DFT results

DFT-r2SCAN predicts that phosphorus dissolved at low concentration in copper germanide (CuGe2) (space group Fm-3m) has a solution energy of P relative to its pure element of 0.18 eV, a solution energy of P at the solubility limit of 0.55 eV, a volume change per P solute atom of -1.8 Å3 and a heat of solution at saturation minus that from the element of 0.37 eV.